We ran PBEsol+DMFT on RuAu2O5 (space group I4mm, no. 107) and found that its Sommerfeld coefficient γ is 5.320 mJ/(mol K²). When amorphous Hf46Al38Si16 oxide is calculated with r2SCAN+rVV10 (remark: a learned potential made the glass), the S_vib at T = 300 K is 2.01 k_B per atom and the zero-point energy (ZPE) is 82.0 meV per atom. When WVSTe3 (space group P3m1, no. 156) (using the WMoSTe3 cell parameters) is calculated with PBEsol+DMFT, the Sommerfeld coefficient γ is 23.748 mJ/(mol K²). When YSc2HfS6 (space group R3) is calculated with r2SCAN, the energy above the convex hull is 83 meV per atom, the cohesive energy (E_coh) is 5.70 eV atom⁻¹, the DOS at EF is 0.49 per eV per atom, the Sommerfeld constant without mass enhancement is 11.6 mJ/(mol K²), the mass per unit volume is 4.13 g/cm^3 and the formation energy E_f calculated with spin–orbit coupling (SOC) is -2.069 eV atom⁻¹. We ran r2SCAN on HfRhIn (space group Cmcm, no. 63) and found that its energy above the convex hull is 83 meV per atom, its cohesive energy (E_coh) is 5.37 eV atom⁻¹, its DOS at EF is 0.30 per eV per atom, its Sommerfeld constant without mass enhancement is 2.10 mJ/(mol K²), its mass per unit volume is 11.83 g/cm^3 and its formation energy E_f calculated with spin–orbit coupling (SOC) is -0.639 eV atom⁻¹. When AgSn2Te3 (space group Immm) is calculated with r2SCAN+rVV10, the energy above the convex hull is 14 meV per atom, the cohesive energy (E_coh) is 3.16 eV atom⁻¹, the DOS at EF is 0.34 per eV per atom, the Sommerfeld constant without mass enhancement is 4.80 mJ/(mol K²), the mass per unit volume is 7.04 g/cm^3 and the formation energy E_f calculated with spin–orbit coupling (SOC) is -0.210 eV atom⁻¹. When Mg2Ti3 (space group P4/nmm, no. 129) is calculated with PET-MAD, harmonic, at constant volume, on a structure that the potential relaxed and DFT didn't, the harmonic heat capacity at 298 K by a learned potential is 115.0 J/(mol K). We ran PET-OMAD-S (machine-learned potential) on BeCdSSe (space group Pmm2, no. 25) and found that its wavenumber of the lowest-lying optical phonon at the Brillouin zone centre (negative if imaginary) is 82.68 1/cm, its mean linear thermal expansivity at 300 K is 6.170 10⁻⁶/K, its Grüneisen parameter at 300 K is 0.702, its constant-pressure heat capacity at 300 K is 87.52 J/(mol K) and its third-law entropy at 298.15 K is 117.08 J/(mol K). We ran r2SCAN, harmonic on Ti3N5 (space group P4/nmm) and found that its r2SCAN ratio of the top to the bottom of the first phonon gap (1 if gapless) is 3.05, its zero-point vibrational energy (ZPVE) from the r2SCAN meta-GGA is 80.6 meV per atom and its r²SCAN-calculated S_vib at 298 K is 128.8 J/(mol K). We ran r2SCAN on HfAu2Zn (space group P4/mmm) and found that its energy above the convex hull is 70 meV per atom, its cohesive energy (E_coh) is 4.07 eV atom⁻¹, its DOS at EF is 0.43 per eV per atom, its Sommerfeld constant without mass enhancement is 4.04 mJ/(mol K²), its mass per unit volume is 15.22 g/cm^3 and its formation energy E_f calculated with spin–orbit coupling (SOC) is -0.419 eV atom⁻¹. We ran r2SCAN on Sc2WAl3 (space group P6_3/mmc, no. 194) and found that its energy above the convex hull is 79 meV per atom, its cohesive energy (E_coh) is 4.81 eV atom⁻¹, its DOS at EF is 0.48 per eV per atom, its Sommerfeld constant without mass enhancement is 6.84 mJ/(mol K²), its mass per unit volume is 5.40 g/cm^3 and its formation energy E_f calculated with spin–orbit coupling (SOC) is -0.340 eV atom⁻¹. We ran r2SCAN on gallosilicate bromide sodalite (Na4Ga3Si3O12Br) and found that its heat capacity Cv at 50 K is 83 J/(mol K), its heat capacity Cv at 100 K is 196 J/(mol K), its heat capacity Cv at 200 K is 334 J/(mol K), its heat capacity Cv at 298 K is 412 J/(mol K), its heat capacity Cv at 600 K is 515 J/(mol K) and its heat capacity Cv at 1000 K is 550 J/(mol K). We ran r2SCAN on ZrTaCo4 (space group F-43m, no. 216) and found that its energy above the convex hull is 96 meV per atom, its cohesive energy (E_coh) is 5.54 eV atom⁻¹, its DOS at EF is 0.82 per eV per atom, its Sommerfeld constant without mass enhancement is 11.64 mJ/(mol K²), its mass per unit volume is 10.52 g/cm^3 and its formation energy E_f calculated with spin–orbit coupling (SOC) is -0.118 eV atom⁻¹. When Pt2NiPdS8 (space group P-1) is calculated with PBEsol+DMFT, the Sommerfeld coefficient γ is 11.15 mJ/(mol K²). We ran r2SCAN on Ca3NiAl3Si2 (space group P-62m, no. 189) and found that its energy above the convex hull is 68 meV per atom, its cohesive energy (E_coh) is 3.93 eV atom⁻¹, its DOS at EF is 0.35 per eV per atom, its Sommerfeld constant without mass enhancement is 7.38 mJ/(mol K²) and its mass per unit volume is 2.99 g/cm^3. We ran r2SCAN on BaPH (space group R3m, no. 160) and found that its S_vib at 50 K is 12.9 J/(mol K), its S_vib at 100 K is 34.8 J/(mol K), its S_vib at 200 K is 66.9 J/(mol K), its S_vib at 298 K is 89.1 J/(mol K), its S_vib at 600 K is 132.9 J/(mol K) and its S_vib at 1000 K is 167.4 J/(mol K). When VZn3 (space group Pm-3m) is calculated with PBEsol, the wavenumber of the lowest-lying optical phonon at the Brillouin zone centre (negative if imaginary) is 160.9 1/cm, the mean linear thermal expansivity at 300 K is 12.44 10⁻⁶/K, the Grüneisen parameter at 300 K is 1.708, the constant-pressure heat capacity at 300 K is 96.44 J/(mol K) and the third-law entropy at 298.15 K is 122.88 J/(mol K). We ran r2SCAN on TaV2Sn (space group Ama2, no. 40) and found that its energy above the convex hull is 58 meV per atom, its cohesive energy (E_coh) is 5.23 eV atom⁻¹, its DOS at EF is 0.88 per eV per atom, its Sommerfeld constant without mass enhancement is 8.28 mJ/(mol K²), its mass per unit volume is 10.05 g/cm^3 and its formation energy E_f calculated with spin–orbit coupling (SOC) is -0.089 eV atom⁻¹. When CrFeIr2 (space group Pmmm, no. 47) (+3% (001) biaxial strain) is calculated with PBEsol+DMFT, the Sommerfeld coefficient γ is 45.96 mJ/(mol K²). We ran PBEsol+DMFT on MoRuP (space group P-62m, no. 189) and found that its Sommerfeld coefficient γ is 9.393 mJ/(mol K²). When ZrRu3B (space group Pm-3m, no. 221) is calculated with a learned potential, harmonic, at constant volume, without any electrons' part, on a structure that the potential relaxed and DFT didn't, the harmonic heat capacity at 298 K by a learned potential is 104.5 J/(mol K). We ran r2SCAN on AgIn alloyed with Cu at 5 of 10 Ag positions and Pb at 2 of 10 In positions (remark: it fails the test of stability) and found that its volume change vs. the unreacted elements is -2.43 %, its heat of formation is 0.0421 eV/atom and its decomposition energy (compound minus competing phases) is 0.082 eV/atom. We ran r2SCAN on LaPt3As (space group P4/nmm, no. 129) and found that its energy above the convex hull is 36 meV per atom, its cohesive energy (E_coh) is 5.77 eV atom⁻¹, its DOS at EF is 0.36 per eV per atom, its Sommerfeld constant without mass enhancement is 4.30 mJ/(mol K²), its mass per unit volume is 13.72 g/cm^3 and its formation energy E_f calculated with spin–orbit coupling (SOC) is -0.962 eV atom⁻¹. When NaPuTe2 (space group R-3m, no. 166) is calculated with r2SCAN+rVV10, the energy above the convex hull is 0.0 meV per atom, the cohesive energy (E_coh) is 3.83 eV atom⁻¹, the DOS at EF is 0.06 per eV per atom, the Sommerfeld constant without mass enhancement is 0.60 mJ/(mol K²), the mass per unit volume is 6.68 g/cm^3 and the formation energy E_f calculated with spin–orbit coupling (SOC) is -1.341 eV atom⁻¹.